Calculated properties

According to LDA, HgZnSeTe in Pmn2_1, orthorhombic has a volume of the unit cell of 218.4 Å³ and a number of formula units Z of 2. According to PBEsol, ordered Sc0.5Al0.5N in Cm, monoclinic has a volume of the unit cell of 283.2 Å³, a number of atoms in the cell of 24 and a volume per atom of 11.80 Å³. At the PBEsol level, Ti4NbCu3 in P4/mmm, tetragonal shows a volume of the unit cell of 117.8 Å³ and a number of formula units Z of 1. According to r²SCAN, Fe2CoNi in R3m, rhombohedral has a volume of the unit cell (hexagonal axes) of 135.8 Å³ and a number of formula units Z of 3. According to vdW-DF2, silver sulfide iodide in R32, rhombohedral has a volume of the unit cell (hexagonal axes, 15 atoms) of 409.7 Å³. According to HSE06, gallium monoxide in Imm2, orthorhombic has a volume of the unit cell of 123.8 Å³, a number of formula units Z of 4 and a volume per atom of 15.48 Å³. At the LDA level, Mg2AgGaTe4 in I-42m shows a volume of the unit cell (Z = 2) of 490.9 Å³ and a volume per atom of 30.68 Å³. According to PET-OMat-S+D3(BJ) (machine-learned potential), ordered In0.2Al0.8N in R-3m, rhombohedral has a volume of the unit cell (hexagonal axes) of 272.0 Å³ and a number of atoms in the cell of 30. According to r²SCAN, Cu2As in P4/nmm has a volume of the unit cell (Z = 2) of 83.88 Å³ and a volume per atom of 13.98 Å³. At the HSE06 level, IrPtCo6Ni2 in Pm, monoclinic shows a volume of the unit cell of 127.0 Å³ and a number of formula units Z of 1. At the PBE level, InBSb2 in P-4m2, tetragonal shows a volume of the unit cell (4 atoms) of 105.9 Å³. According to PET-MAD-S 1.6 (machine-learned potential), A15 V3Sb in Pm-3n has a volume of the unit cell of 118.0 Å³ and a number of atoms in the cell of 8.